DFT results

Q: What does r2SCAN+U give for Ba3Ti3O8 in P-1?
A: The bulk modulus is 135 GPa.

Q: What does MACE-MPA-0 (machine-learned potential) give for Ta<sub>6</sub>MoW<sub>4</sub>Ni in Imm2, orthorhombic?
A: The bulk modulus is 271 GPa.

Task: estimate the r2SCAN+rVV10 result for La3AlTe6 in Cmc21.
Answer: bulk modulus 40 GPa

Q: What does DFT (PBEsol) give for LiYCu<sub>4</sub> in F-43m, cubic?
A: The bulk modulus is 98 GPa.